| Formula | Symmetry | Theory | Result |
|---|---|---|---|
| NaTmS2 | R-3m | MACE-MPA-0 (machine-learned potential) | conventional cell volume (hexagonal axes, Z = 3) 270.1 Å³; volume per atom 22.51 Å³ |
| BrCdHS | P6₃mc | r2SCAN+rVV10 | conventional cell volume 172.6 Å³; number of formula units Z 2 |
| F₇PbSb | P1̄ | r2SCAN+rVV10 | conventional cell volume (18 atoms) 243.0 Å³ |
| KInO2 | R-3m | DFT-PBEsol | conventional cell volume (hexagonal axes) 173.4 Å³; number of atoms in the cell 12 |